HfPt₂S₂Se₄ in P3m1, at 0.5 GPa; HSE06+D3; relative volume variation -2.240 %
wulfenite (PbMoO₄); optB88-vdW; enthalpy of formation -2.0 eV atom⁻¹; vs expt.: formation enthalpy -1051.9 kJ/mol (wulfenite, 298.15 K)
Cu-Au-Al compound Cu₂Au₇Al₂ in Immm; DFT (r2SCAN); interband imaginary permittivity ε″ at 3 eV 10; interband imaginary permittivity ε″ at 5 eV 4.8
C₃₄H₂₀N₂O₈ in P-1; hybrid DFT (HSE06); calculated Eg 1.5 eV
LaSn₃P₄ (lanthanum tin phosphide) in Pm-3m; PET-OMAD-S (machine-learned potential); elastic-constant Debye temperature TD 231.2 K
Hf₂BTe in R-3m; DFT (r2SCAN); electronic DOS at the Fermi energy 0.39 per eV per atom
Ca(AsF₆)₂ in P-4m2; DFT (r2SCAN); ordinary refractive index 1.392; refractive index for light polarized along the c axis 1.389
Ni₂Mo₃Cl₁₄ (nickel molybdenum chloride) in C2/m; r²SCAN+U+rVV10; average volume per atom 23 Å^3/atom
Er-Ni-Ga compound ErNiGa₄ in Cmcm; DFT (r2SCAN); Er 5d PDOS at EF (states/eV/Er atom) 0.41; Ni 3d PDOS at EF (states/eV/Ni atom) 0.29; Ga 4s PDOS at EF (states/eV/Ga atom) 0.047; Ga 4p PDOS at EF (states/eV/Ga atom) 0.19
K₂Se₂ (potassium selenide) in P-62m; HSE06 + SOC; undoped electrical conductivity over relaxation time at 900 K 0.0010 ×10¹⁸ per Ω m s
Sr5Pt2Ag2Sb4Cl2 in R-3m; r²SCAN+rVV10; compression modulus 54 GPa
Ba₂Sb₂O₇ in Imma; DFT (r2SCAN); average volume per atom 15 Å^3/atom
Mg-Hf-Pd-In compound MgHfPdIn in F-43m; DFT (r2SCAN); In 5p PDOS per atom integrated over occupied states 2.9; indium 5p band centre (filled states only, Fermi level at zero) -3.10 eV
Ga₄Si₂TeSe in I-4, at 1 GPa; HSE12; calculated direct band gap 1.694 eV
AmBrCl in Pnma; r²SCAN+rVV10; americium site moment 6.58 Bohr magnetons
Sr6Y2Al4O15 in C2, at 300 K; DFT (r2SCAN); phonon thermal conductivity in the a direction inside one 100 nm grain 1.1 W/mK; b-axis lattice thermal conductivity of a single 100 nm grain 1.0 W/mK; single-grain lattice thermal conductivity κl (c axis, 100 nm grain) 1.1 W/mK
MnCr₂SnO₆ (manganese chromium tin oxide) in R3, temperature: 300 K; r²SCAN+U; a-axis lattice thermal conductivity 16 W/mK; lattice thermal conductivity along [010] 16 W/mK; κL along c 16 W/mK
Sc-Zr-Ru compound ScZr₂Ru₂ in Cmcm; DFT (r2SCAN); Vzz(Sc) -1.58 ×10²¹ V/m²; EFG asymmetry parameter η at the Sc site 0.23; Sc quadrupolar coupling constant CQ (absolute value) 8.42 MHz; maximum scandium nuclear quadrupole resonance (NQR) frequency 1.79 MHz
ZrBr₄ (zirconium bromide) in P2/c; r²SCAN + SOC; VB spin splitting 0.00 meV; VB spin-splitting coefficient α 0.00 eV Å; spin-orbit-induced spin splitting in the conduction band 0.00 meV; SOC-induced spin-splitting parameter α (conduction band) 0.00 eV Å
Cd₂Zn₃SSe₄ in C2; hybrid DFT (HSE06); calculated maximum gap around the Fermi energy 2.041 eV; calculated ε(lowest unoccupied) − ε(highest occupied) 2.041 eV
BiNb3Te3 in P63/m; r²SCAN+rVV10; volume-normalized absorption cross section of a small nanosphere in water (400–700 nm) 11 μm²/μm³; volume-normalized absorption cross section of a small nanosphere in water (700–1350 nm) 4.6 μm²/μm³
Ag-Pd compound Ag₆Pd in R-3; MACE-MPA-0 (machine-learned potential) (remark: without LO-TO splitting); highest optical phonon frequency at Γ 145 1/cm
SrZnZr₂N₄ (strontium zinc zirconium nitride) in Cmcm; hybrid DFT (HSE06); calculated direct gap Eg^dir 1.60 eV; calculated band gap including spin-orbit coupling 1.43 eV
WO₃ (tungsten oxide) in P2₁/c, p-type conduction; r²SCAN + SOC; thermoelectric power (TEP) at 900 K with doping of 1e+18 per cubic centimetre 856 uV/K; thermoelectric power (TEP) at 900 K with doping of 1e+19 per cubic centimetre 658 uV/K; thermoelectric power (TEP) at 900 K with doping of 1e+20 per cubic centimetre 460 uV/K; thermoelectric power (TEP) at 900 K with doping of 1e+21 per cubic centimetre 265 uV/K
Y₂CoC (yttrium cobalt carbide) in Immm; r²SCAN+rVV10; largest spin magnetic moment in an atom-centered sphere 1.10 Bohr magnetons
C14H15N3O in P21; r²SCAN+rVV10; elastic stiffness C46 -2.3 GPa
Sr-Ca-Au-Al compound SrCaAu₂Al₂ in P-3m1; DFT (r2SCAN); Ca quadrupolar coupling constant CQ (absolute value) 0.221 MHz; maximum calcium nuclear quadrupole resonance (NQR) frequency 0.047 MHz; Vzz(Al) 4.46 ×10²¹ V/m²; EFG asymmetry parameter η at the Al site 0.00; Al quadrupolar coupling constant CQ (absolute value) 15.8 MHz; maximum aluminum nuclear quadrupole resonance (NQR) frequency 4.75 MHz
RbCeTe₂ (rubidium cerium telluride) in R-3m; r²SCAN+rVV10; Pugh's ductility index (B/G) 1.74; longitudinal sound velocity vL 3.18 km s⁻¹; sound velocity vT (shear mode) 1.81 km s⁻¹; mean acoustic wave velocity 2.01 km s⁻¹; θD 176 K; amorphous limit of the lattice thermal conductivity 0.32 W/mK
CuMn3Fe8O16 in R3m; hybrid DFT (HSE06); calculated Eg 1.5 eV
Nb-Ru-Ga compound NbRuGa in P-62m; DFT (r2SCAN); Nb 4d PDOS per atom integrated over occupied states 4.1; niobium 4d band centre (filled states only, Fermi level at zero) -2.59 eV; Ru 4d PDOS per atom integrated over occupied states 7.3; ruthenium 4d band centre (filled states only, Fermi level at zero) -2.65 eV; Ga 4s PDOS per atom integrated over occupied states 1.0; gallium 4s band centre (filled states only, Fermi level at zero) -7.24 eV
CuTi2Sb3 in P-4m2, +3.6% shear strain between [100] and [001]; hybrid DFT (HSE06); DOS within ~0.2 eV of EF 0.383 states/eV per atom
NiCu2Ga8 in C2/m; DFT (r2SCAN); real relative permittivity (n² − k²) at 633 nm -24; imaginary part of the relative permittivity at 633 nm 27